We ran r2SCAN+rVV10 on C [Immm] and found that its cutoff MFP giving half of the total lattice thermal conductivity at 300 K by the BTE with the r2SCAN meta-GGA is 558.8 nm, its average LTC at 300 K excluding isotope scattering, from r2SCAN Boltzmann transport calculations is 89.10 W/m-K and its r2SCAN BTE 4ph share of heat-carrying phonon scattering at T = 300 K is 0.8 %.
We ran DFT (r2SCAN) on SrHfP2 [R-3m, #166] and found that its cutoff MFP giving half of the total lattice thermal conductivity at 300 K by the BTE with the r2SCAN meta-GGA is 27.5 nm, its r2SCAN BTE 4ph share of heat-carrying phonon scattering at T = 300 K is 8.1 % and its κL(isotopically pure)/κL(natural) − 1 (r2SCAN, 300 K) is 1.5 %.
We ran DFT (r2SCAN) on Ba3Cr2S6 [R-3c, #167] and found that its cutoff MFP giving half of the total lattice thermal conductivity at 300 K by the BTE with the r2SCAN meta-GGA is 24.5 nm and its r2SCAN BTE 4ph share of heat-carrying phonon scattering at T = 300 K is 4.5 %.
When Y3AlO6 [Cmc21, #36] is calculated with DFT (r2SCAN), the cutoff MFP giving half of the total lattice thermal conductivity at 300 K by the BTE with the r2SCAN meta-GGA is 41.1 nm and the r2SCAN BTE 4ph share of heat-carrying phonon scattering at T = 300 K is 5.4 %.
We ran DFT (r2SCAN) on Na3YSi6O15 [C2/m, #12] and found that its cutoff MFP giving half of the total lattice thermal conductivity at 300 K by the BTE with the r2SCAN meta-GGA is 22.6 nm and its r2SCAN BTE 4ph share of heat-carrying phonon scattering at T = 300 K is 15.0 %.